DFT results

When ordered NaInS1.5Te0.5 in C2 is calculated with SevenNet-0+D3(BJ) (machine-learned potential) (remark: doubtful: it relaxed to a cell whose proportions differ from the given one's by over 8%), the cell volume V is 431.7 Å³ and the number of atoms in the cell is 16.

When CSi3 in P-4m2 is calculated with PET-OMAD-S (machine-learned potential), the cell volume (Z = 1) is 58.38 Å³.

We ran GGA-PBEsol on Y2ScFe9 in R-3m and found that its cell volume (hexagonal axes) is 495.6 Å³ and its number of formula units Z is 3.

We ran vdW-DF2 on zincblende cadmium(II) selenide in F-43m and found that its cell volume is 257.6 Å³ and its number of atoms in the cell is 8.

When Ag24FeP23S24 in Cm is calculated with r²SCAN, the volume of the unit cell (Z = 2) is 2995 Å³ and the volume per atom is 20.80 Å³.

We ran GGA-PBEsol on Ir3Fe3Pd in Cmcm and found that its conventional cell volume is 363.0 Å³, its number of formula units Z is 4 and its volume per atom is 12.97 Å³.

When Au2Ag2In3Sn5 in Fmm2 is calculated with WC, the unit cell volume (48 atoms) is 1184 Å³.

When NaCu2Ta4O12 in Pmmn is calculated with r²SCAN, the unit cell volume (Z = 2) is 435.5 Å³.

We ran BEEF-vdW on 1T''-VTe2 in C2/m and found that its unit cell volume (Z = 6) is 462.8 Å³.

We ran BEEF-vdW on Zr4Cu3In in P4/mmm and found that its volume of the unit cell (8 atoms) is 150.8 Å³.

When Mo2S3Se in Cm is calculated with GFN1-xTB (tight binding) (remark: doubtful: it relaxed to a cell whose proportions differ from the given one's by over 8%), the unit-cell volume is 218.6 Å³ and the number of formula units Z is 2.

When RbSnInBr6 in P312 is calculated with vdW-DF-cx, the volume of the unit cell is 340.2 Å³, the number of atoms in the cell is 9 and the volume per atom is 37.80 Å³.

When SrCa4Ir in Immm is calculated with r²SCAN, the unit cell volume (24 atoms) is 920.6 Å³.

When Nb2InC MAX phase in P63/mmc is calculated with GGA-PBE, the unit cell volume is 127.2 Å³ and the number of formula units Z is 2.

When YAlGa2N4 in I-4 is calculated with r²SCAN, the unit cell volume is 201.9 Å³ and the number of atoms in the cell is 16.

When ordered Rb0.5Na0.5RuO4 in P2/c is calculated with r²SCAN, the cell volume (24 atoms) is 396.2 Å³.